Task: estimate the rVV10+SOC result for FeOBr in P2/c, monoclinic.
Answer: magnetic moment 0.0 μB per atom

Q: What does r2SCAN give for Cu2SiTeSe2 in Imm2, orthorhombic?
A: The magnetic moment is 0.0 μB per atom.

Q: What does revTPSS give for Mn5B6 in Cmmm (remark: the magnetic order is undecided)?
A: The magnetic moment is 0.0 μB per atom.

Task: estimate the r2SCAN+U result for MnBa2O4 in Pnma, orthorhombic.
Answer: magnetic moment 0.0 μB per atom

Task: estimate the r2SCAN result for Co6BaS8 in R-3, rhombohedral.
Answer: magnetic moment 0.0 μB per atom

Q: What does r2SCAN+U give for InFeLi2O4 in I-4m2, tetragonal?
A: The magnetic moment is 0.0 μB per atom.

Q: What does r2SCAN+U give for ULaBa2O6 in I4/m, tetragonal?
A: The magnetic moment is 0.0 μB per atom.

Task: estimate the r2SCAN result for Cu2GdCeO2Se2 in P4mm, tetragonal.
Answer: magnetic moment 0.8 μB per atom

Task: estimate the r2SCAN result for Al5GaBa5 in P-6m2, hexagonal.
Answer: magnetic moment 0.1 μB per atom

Q: What does r2SCAN give for Sb3PoO9 in Cmcm, orthorhombic?
A: The magnetic moment is 0.0 μB per atom.

Task: estimate the r2SCAN result for AlMn4Zr5 in Pmmm, orthorhombic.
Answer: magnetic moment 0.0 μB per atom

Task: estimate the r2SCAN+rVV10 result for Ti2S3 in C2/m (remark: the magnetic order is undecided).
Answer: magnetic moment 0.0 μB per atom

Q: What does r2SCAN+rVV10 give for TlCuOsCl6 in C2?
A: The magnetic moment is 0.2 μB per atom.

Q: What does r2SCAN give for ReK3Cl2F6 in C2/m, monoclinic?
A: The magnetic moment is 0.2 μB per atom.

Q: What does r2SCAN give for AlFe in P21/m, monoclinic?
A: The magnetic moment is 0.0 μB per atom.

Task: estimate the r2SCAN+rVV10 result for AgLa2Sb in P4/mmm, tetragonal.
Answer: magnetic moment 0.2 μB per atom